Calculated properties

- strontium yttrium protactinium oxide (Sr2YPaO6) [Fm-3m, #225]: r²SCAN total spin moment 0.00 μB/formula unit
- Pu2 Sb1 Te1 [P4/mmm, #123]: r²SCAN+rVV10 net magnetic moment 10.98 μB/formula unit